- Y$_3$O$_4$Br in P4/mmm: GGA-PBEsol unit-cell volume 134.0 Å³, number of atoms in the cell 8
- CaFe2PtO6 in C2/c: HSE volume of the conventional unit cell (40 atoms) 493.6 Å³
- Ag$_3$Co in R-3m: EAM (force field) unit cell volume (hexagonal axes) 188.1 Å³, number of atoms in the cell 12
- WMoSi4 in C2/m: PET-OMat-S (machine-learned potential) cell volume V 163.5 Å³, number of atoms in the cell 12, volume per atom 13.63 Å³
- TaMoIrPt in Pmmm: MACE-MPA-0 (machine-learned potential) unit cell volume (4 atoms) 62.61 Å³
- TiZrHfSe$_5$S in Cm: rVV10 unit-cell volume (Z = 2) 440.2 Å³
- Co3PtNi2 in P3m1: r²SCAN unit cell volume (Z = 1) 70.26 Å³, volume per atom 11.71 Å³
- naquite (iron monosilicide): SevenNet-l3i5 (machine-learned potential) unit-cell volume 88.10 Å³, number of atoms in the cell 8
- Sn$_2$Pd$_3$Ag$_3$ in Pm: SevenNet-0 (machine-learned potential) unit cell volume (Z = 1) 143.5 Å³
- ordered Sn$_{0.5}$Ge$_{0.5}$P in I-42d: PET-OMAD-S (machine-learned potential) volume of the conventional unit cell (16 atoms) 352.4 Å³
- Sc$_4$SbS$_4$ in C2/m: PET-OMat-S (machine-learned potential) volume of the conventional unit cell (Z = 2) 393.5 Å³, volume per atom 21.86 Å³
- SnPbTe$_2$ in P4/mmm: r²SCAN volume of the conventional unit cell 134.6 Å³, number of atoms in the cell 4